formula & space group & theory & D_calc [g/cm³] & energy above the lowest-energy combination of other phases [meV/atom] & cohesive energy [eV/atom] & expt. \\
\hline
rhombohedral Ag₃As₂Rb₃ & R3̄m & r2SCAN+rVV10 & 5.20 & -40 & 2.68 & - \\
chalcopyrite ZnSiP2 & I-42d & r2SCAN+rVV10 & 3.44 & -161 & 3.79 & density = 3.39 g/cm³ (X-ray) \\